First-principles data

tungsten(IV) sulfide in P63/mmc by PBEsol, with HSE06's band energies → percentage of n-type resistivity due to acoustic-phonon scattering, rounded to the nearest 5% 25 %, τ_m (electrons) 96 fs, μ_n from full matrix elements, maximum over axes 390 cm2/V·s, magnitude of the Seebeck coefficient at an electron concentration of 10¹⁸ cm⁻³ in that model 470 μV K⁻¹, HSE06 electron DOS effective mass 1.52 m_e, acoustic-phonon contribution to the hole resistivity, to the nearest 5% 70 %